{"formula": "KAg2Cl3", "sg": "No. 164", "xc": "r²SCAN+rVV10", "unit-cell volume [Å³]": 140.0, "number of atoms in the cell": 6}
{"formula": "ZrCu5Al7H", "sg": "Cm", "xc": "r²SCAN", "unit-cell volume [Å³]": 372.4, "number of atoms in the cell": 28, "volume per atom [Å³]": 13.30}